compound & space group & case & functional & remark & calculated band gap [eV] & expt. \\
\hline
KNdTe2 & R-3m & - & r2SCAN+rVV10 & 4f levels left out & 1.50 & - \\
LaTa2SiGeC & P4mm & - & r2SCAN-L & - & 0.00 & - \\
Ba3CrO6 & Cmc21 & - & HSE & - & 1.86 & - \\
Sr2P7Br & P21/m & - & HSE & - & 2.16 & - \\
Sr4CaS5 & I4/mmm & - & r2SCAN+rVV10 & - & 2.81 & - \\
tetragonal AgCuSb & #129 & (100) face, slab thickness = 12.5 Å & r2SCAN+SOC & - & 0.00 & - \\
ZrPd2In & Fm-3m & - & HSE & - & 0.00 & band gap = 0 eV (Heusler, a metal, no gap) \\
tetragonal VGeBi & #107 & - & HSE & - & 0.00 & - \\
tetragonal Ti2MoAu & #123 & - & GGA-PBEsol & - & 0.00 & - \\
monoclinic TlCu3S2 & #12 & - & HSE & - & 1.14 & - \\
tetragonal Rb2HgSnTe4 & #121 & - & HSE & - & 1.24 & - \\
Ag10Si3S11 & P-1 & - & HSE & - & 2.01 & - \\
trigonal Pd2AuTe6 & #162 & - & r2SCAN+rVV10 & - & 0.00 & - \\
trigonal TiSnGeO6 & #163 & - & HSE & - & 4.09 & - \\
rhombohedral Sc2OSeF2 & #166 & - & GW (G₀W₀@r2SCAN) & - & 3.36 & - \\
monoclinic Ga3AsS3 & #8 & - & HSE & - & 1.76 & - \\
triclinic C9H11AlO2S & #2 & - & r2SCAN+rVV10 & - & 3.99 & - \\
Hf3W2Se9Te & P3m1 & - & HSE & - & 0.00 & - \\
La3YSe6 & P21/c & - & HSE & - & 2.66 & - \\
B3N2As & R32 & on the lattice of B3N2P & HSE & - & 1.97 & - \\
monoclinic Nb3Rh7 & #12 & (100) face, slab thickness = 13.7 Å & HSE12s & - & 0.00 & - \\
tetragonal ScHf2Cu3 & #123 & keeping the ScHf2Rh3 lattice & HSE & - & 0.00 & - \\
orthorhombic HgZn2SeTe2 & #44 & +1% [010] uniaxial strain, lateral dimensions fixed & HSE & - & 1.00 & - \\
tetragonal YRu2Zn2C & #123 & - & GGA-PBEsol & - & 0.00 & - \\
Ag2AsOF5 & Imm2 & +1% biaxial strain in the (001) plane & HSE & - & 3.31 & - \\
tetragonal LiFe(HPO3)2 & #122 & - & HSE & - & 4.13 & - \\
tetragonal SrLaYScO5Cl & #129 & - & HSE & - & 5.34 & - \\
rhombohedral Pb2Cd2SnSe5 & #166 & - & mBEEF & - & 0.61 & - \\
monoclinic Sr3Cu3(PO4)4 & #15 & - & HSE & - & 3.57 & - \\
orthorhombic Zn3FeO4 & #38 & - & r2SCAN+U & - & 0.00 & - \\
LaTa4N6 & Cmcm & - & HSE & - & 0.00 & - \\
siliceous ferrierite (SiO2) & #71 & - & HSE & - & 7.49 & SiO2 (phase not stated): band gap = 9.0 eV (300 K) \\